First-principles data

1. Cl₉Pb₂Rb₃Sn [P-3m1, no. 164]: r²SCAN+rVV10 unit-cell volume (Z = 1) 522.4 Å³, volume per atom 34.83 Å³
2. 9R-BaMnO3 [R-3m]: MACE-MPA-0+D3(BJ) (machine-learned potential) (remark: not the ground state) unit-cell volume (hexagonal axes) 605.7 Å³, number of formula units Z 9
3. GeSi [P3m1, no. 156]: GFN1-xTB (tight binding) unit-cell volume (10 atoms) 231.5 Å³
4. Cd₂SSe [P4/nmm, no. 129]: rev-vdW-DF2 unit-cell volume 174.5 Å³, number of formula units Z 2
5. WVS3Te [Pmn21]: optB88-vdW unit-cell volume (12 atoms) 242.3 Å³, volume per atom 20.19 Å³
6. Al₆Co₅ [Immm, no. 71]: HSE06 unit-cell volume (Z = 2) 263.3 Å³
7. beta-MnO2 [P42/mnm]: PBEsol unit-cell volume 54.22 Å³, number of formula units Z 2
8. STe [P6₃/mmc, no. 194]: PET-MAD-S 1.6 (machine-learned potential) (remark: doubtful: it relaxed to a cell whose proportions differ from the given one's by over 8%) unit-cell volume 94.33 Å³, number of atoms in the cell 4, volume per atom 23.58 Å³
9. HgMg₂Se₂Te [Cm, no. 8]: HSE06 unit-cell volume 353.8 Å³, number of formula units Z 2, volume per atom 29.49 Å³
10. GeInP [P6₃/mmc, no. 194]: PET-OMat-S (machine-learned potential) (remark: doubtful: it relaxed to a cell whose proportions differ from the given one's by over 8%) unit-cell volume 138.3 Å³, number of formula units Z 2
11. SSe₃Zn₄ [Pmc2₁, no. 26]: PBEsol unit-cell volume 345.4 Å³, number of formula units Z 2
12. Ba₃O₅Ru [P2₁/m, no. 11]: r2SCAN unit-cell volume (Z = 2) 304.4 Å³, volume per atom 16.91 Å³
13. O1-NiO₂ [P-3m1, no. 164]: PET-OMAD-S+D3(BJ) (machine-learned potential) unit-cell volume (3 atoms) 29.24 Å³
14. HfSiW [Ima2, no. 46]: vdW-DF-C09 unit-cell volume 193.8 Å³, number of atoms in the cell 12, volume per atom 16.15 Å³
15. C₅Si₄Sn [R3m, no. 160]: LDA unit-cell volume (hexagonal axes) 337.4 Å³, number of formula units Z 3, volume per atom 11.25 Å³
16. Y4Pt2N [P4/mmm]: r2SCAN unit-cell volume (7 atoms) 144.8 Å³, volume per atom 20.68 Å³
17. Li₇Ni₃ [C2/m, no. 12]: PBEsol unit-cell volume 251.3 Å³, number of formula units Z 2, volume per atom 12.56 Å³
18. GeHfO₆Sr₂ [Fm-3m, no. 225]: r2SCAN unit-cell volume 492.8 Å³, number of atoms in the cell 40, volume per atom 12.32 Å³
19. Cl₁₁Ge₄Li₃ [P-1, no. 2]: r2SCAN unit-cell volume (Z = 1) 450.2 Å³, volume per atom 25.01 Å³
20. BaCaO₆Sn₂ [P4/mmm, no. 123]: PBE unit-cell volume (10 atoms) 140.5 Å³, volume per atom 14.05 Å³
21. SrSeO3 [P21/c]: r²SCAN+rVV10 unit-cell volume 299.6 Å³, number of formula units Z 4, volume per atom 14.98 Å³
22. F₈Ge₃Sn [C2, no. 5]: PBEsol unit-cell volume 387.6 Å³, number of formula units Z 2, volume per atom 16.15 Å³
23. Ta4Pt4SiGe3 [Cm]: r²SCAN+SOC unit-cell volume 382.9 Å³, number of formula units Z 2
24. Al₁₀MnRe [Imm2, no. 44]: r²SCAN+rVV10 unit-cell volume 344.4 Å³, number of atoms in the cell 24
25. Al₃GaO₄ [C2, no. 5]: r²SCAN+D3(BJ)-ATM unit-cell volume 202.9 Å³, number of formula units Z 2
26. rock-salt CsCl [Fm-3m]: PET-MAD-S 1.6 (machine-learned potential) unit-cell volume (8 atoms) 341.2 Å³
27. BGaP₂ [P3m1, no. 156]: PET-OMat-S (machine-learned potential) unit-cell volume 64.08 Å³, number of atoms in the cell 4
28. C₁₀H₆Cl₂AuI₄N₂ [P-1, no. 2]: rVV10 unit-cell volume (25 atoms) 438.8 Å³, volume per atom 17.55 Å³
29. Cs4RbPu3O12 [I4/mmm]: r²SCAN+U unit-cell volume (40 atoms) 732.8 Å³
30. chalcopyrite CuInSe₂ [I-42d, no. 122]: PBEsol unit-cell volume (Z = 4) 386.1 Å³
31. AsNTeO7 [C2]: r²SCAN+D4 unit-cell volume 262.2 Å³, number of formula units Z 2, volume per atom 13.11 Å³
32. CuZn7O8 [Amm2]: PBEsol unit-cell volume (32 atoms) 374.5 Å³